Q: What does r²SCAN+U give for MnAl2O4 spinel (space group Fd-3m)?
A: The E_form is -3.02 eV/atom.
Experimentally, it has a formation enthalpy of -2100.4 kJ/mol (cubic, 298 K).

Q: What does r²SCAN give for RbSrIrH6 (space group F-43m)?
A: The electron DOS mass m_de is 1.5 m0, the N_c at 300 K is 4.4e+19 cm⁻³, the energy difference between the first and second conduction bands is 1.90 eV and the energy separation ΔE to the next valence band is 0.00 eV.